Compound  Space group  Theory  Electron effective mass m* [mₑ]
Te6O11Br2  No. 63  r²SCAN+rVV10  1.20